First-principles data

CdGa4As4S (R3m) by r2SCAN, quasi-harmonic to first order -> mean linear thermal expansion coefficient at 300 K from r2SCAN 6.1 10⁻⁶/K, r²SCAN mean coefficient of linear thermal expansion (CLTE) between 300 and 1000 K 6.7 10⁻⁶/K, thermodynamic Gruneisen parameter γ_th at T = 300 K from the r2SCAN meta-GGA 0.76, α_V B_T (300 K, r²SCAN) 1.26 MPa/K
ordered Cd0.5Hg0.5S (Cm, No. 8) by MACE-MPA-0 (machine-learned potential) -> heat of formation -0.39 eV per atom
AuH3Rb4 (Fmmm, No. 69) by DFT-PBEsol -> heat of formation -0.13 eV per atom
Cd2GaLiS4 (I-42m, No. 121) by DFT-r2SCAN -> E_hull 6 meV/atom, cohesion energy 3.29 eV per atom, D_calc 3.93 g/cm^3